r2SCAN+rVV10 predicts that NaHg₂Br (Cmcm, #63) has a Na–Br nearest-neighbor distance of 2.93 angstrom and a Hg–Hg nearest-neighbor distance of 2.97 angstrom.

r2SCAN gives C15 ThOs₂ an Os–Os nearest-neighbor distance of 2.72 angstrom and a Th–Os nearest-neighbor distance of 3.19 angstrom.

r2SCAN predicts that ScMoB4 (Immm) has a B–B nearest-neighbor distance of 1.74 angstrom, a Sc–B nearest-neighbor distance of 2.43 angstrom and a Mo–B nearest-neighbor distance of 2.44 angstrom.

r2SCAN predicts that Ni3AuAs8 (R-3) has a Ni–As nearest-neighbor distance of 2.38 angstrom and an Au–As nearest-neighbor distance of 2.57 angstrom.

r2SCAN gives Sc4Co3Ga (P4/mmm) a Sc–Co nearest-neighbor distance of 2.68 angstrom and a Sc–Ga nearest-neighbor distance of 2.89 angstrom.

r2SCAN predicts that Sr₁₃Ni₂ (P1̄, #2) has a Sr–Ni nearest-neighbor distance of 2.94 angstrom and a Sr–Sr nearest-neighbor distance of 4.14 angstrom.

r2SCAN predicts that Sc₂MgPt₉ (P4/mmm, #123) has a Mg–Pt nearest-neighbor distance of 2.78 angstrom, a Pt–Pt nearest-neighbor distance of 2.78 angstrom and a Sc–Pt nearest-neighbor distance of 2.80 angstrom.

r2SCAN gives Y₃RuSi₃ (C2/m, #12) a Ru–Si nearest-neighbor distance of 2.39 angstrom, a Si–Si nearest-neighbor distance of 2.49 angstrom and an Y–Si nearest-neighbor distance of 2.91 angstrom.

r2SCAN+U predicts that Rb₂PuBr₄Cl₂ (C2/m, #12) has a Pu–Cl nearest-neighbor distance of 2.59 angstrom, a Pu–Br nearest-neighbor distance of 2.77 angstrom and a Rb–Cl nearest-neighbor distance of 3.36 angstrom.

r2SCAN gives Hf₂MoSb (P4/mmm, #123) a Hf–Hf nearest-neighbor distance of 2.94 angstrom, a Hf–Mo nearest-neighbor distance of 2.94 angstrom and a Hf–Sb nearest-neighbor distance of 3.00 angstrom.

r2SCAN+U gives double perovskite Eu₂NiMnO₆ a Mn–O nearest-neighbor distance of 1.90 angstrom, a Ni–O nearest-neighbor distance of 2.02 angstrom and a Eu–O nearest-neighbor distance of 2.31 angstrom.

r2SCAN gives BaMgInGe2 (I-4m2) a Ge–Ge nearest-neighbor distance of 2.82 angstrom, an In–Ge nearest-neighbor distance of 2.83 angstrom, a Mg–Ge nearest-neighbor distance of 2.83 angstrom and a Ba–Ge nearest-neighbor distance of 3.51 angstrom.

r2SCAN predicts that Sc₄PtGeO (Cmcm, #63) has a Sc–O nearest-neighbor distance of 2.12 angstrom, a Sc–Pt nearest-neighbor distance of 2.56 angstrom and a Sc–Ge nearest-neighbor distance of 2.72 angstrom.

r2SCAN+U predicts that Ca3V2Si4O14 (C2/c) has a Si–O nearest-neighbor distance of 1.59 angstrom, a V–O nearest-neighbor distance of 1.89 angstrom and a Ca–O nearest-neighbor distance of 2.21 angstrom.

r2SCAN predicts that BaPt₃Au₂ (P6/mmm, #191) has a Pt–Au nearest-neighbor distance of 2.76 angstrom and a Ba–Au nearest-neighbor distance of 3.24 angstrom.

r2SCAN+U gives Rb₂KMoO₄ (C2, #5) a Mo–O nearest-neighbor distance of 1.84 angstrom, a K–O nearest-neighbor distance of 2.61 angstrom and a Rb–O nearest-neighbor distance of 2.76 angstrom.

r2SCAN+rVV10 predicts that La₂ScZrSb₄ (P2/m, #10) has a Sc–Sb nearest-neighbor distance of 2.97 angstrom, a Zr–Sb nearest-neighbor distance of 2.97 angstrom and a La–Sb nearest-neighbor distance of 3.21 angstrom.

r2SCAN gives TlAgZrSeS₂ (P2₁/m, #11) an Ag–S nearest-neighbor distance of 2.49 angstrom, a Zr–S nearest-neighbor distance of 2.59 angstrom, a Zr–Se nearest-neighbor distance of 2.66 angstrom and a Tl–S nearest-neighbor distance of 3.21 angstrom.

r2SCAN predicts that Na₂Cu₂Zr₃S₈ (C2/m, #12) has a Cu–S nearest-neighbor distance of 2.27 angstrom, a Zr–S nearest-neighbor distance of 2.56 angstrom and a Na–S nearest-neighbor distance of 2.95 angstrom.

r2SCAN gives YRe₄B₄ (P4₂/nmc, #137) a B–B nearest-neighbor distance of 1.81 angstrom, a Re–B nearest-neighbor distance of 2.20 angstrom and an Y–B nearest-neighbor distance of 3.02 angstrom.

r2SCAN+rVV10 gives C₂₆H₂₄CoF₂N₈O₁₀ (P1̄, #2) a Co–O nearest-neighbor distance of 2.06 angstrom.

r2SCAN predicts that AcH(CN₂) (Cmcm, #63) has a C–N nearest-neighbor distance of 1.23 angstrom and an Ac–H nearest-neighbor distance of 2.68 angstrom.

r2SCAN predicts that La2Ni3Si (Fmmm) has a Ni–Si nearest-neighbor distance of 2.30 angstrom and a La–Ni nearest-neighbor distance of 3.11 angstrom.

r2SCAN gives Ta₄Nb₅ (I4/mmm, #139) a Nb–Nb nearest-neighbor distance of 2.85 angstrom and a Ta–Nb nearest-neighbor distance of 2.85 angstrom.

r2SCAN gives Mg₅Ga₁₂Al₂ (C2/m, #12) a Ga–Ga nearest-neighbor distance of 2.57 angstrom, a Ga–Al nearest-neighbor distance of 2.67 angstrom and a Mg–Ga nearest-neighbor distance of 2.84 angstrom.

r2SCAN predicts that Ca₂Pd₄CuSb₃ (P4̄m2, #115) has a Pd–Sb nearest-neighbor distance of 2.56 angstrom, a Pd–Cu nearest-neighbor distance of 2.59 angstrom and a Ca–Sb nearest-neighbor distance of 3.38 angstrom.

r2SCAN gives TaPd₈Au₂ (C2/m, #12) a Pd–Pd nearest-neighbor distance of 2.70 angstrom, a Ta–Pd nearest-neighbor distance of 2.71 angstrom and a Pd–Au nearest-neighbor distance of 2.79 angstrom.

r2SCAN gives CuAu₆Sb (P4/mmm, #123) an Au–Au nearest-neighbor distance of 2.83 angstrom, a Cu–Au nearest-neighbor distance of 2.83 angstrom and an Au–Sb nearest-neighbor distance of 2.87 angstrom.

r2SCAN predicts that SbF₃ (P2₁2₁2₁, #19) has a Sb–F nearest-neighbor distance of 1.95 angstrom.

r2SCAN predicts that Pd₃Cu (P6₃/mmc, #194) has a Pd–Pd nearest-neighbor distance of 2.67 angstrom and a Pd–Cu nearest-neighbor distance of 2.70 angstrom.

r2SCAN predicts that Cm(HF)(BF₄)₂F (P2₁/m, #11) has a H–F nearest-neighbor distance of 0.96 angstrom, a B–F nearest-neighbor distance of 1.36 angstrom and a closest curium–fluorine separation of 2.24 angstrom.

r2SCAN+rVV10 predicts that NbO₂I (Pnma, #62) has a Nb–O nearest-neighbor distance of 1.79 angstrom and a Nb–I nearest-neighbor distance of 2.96 angstrom.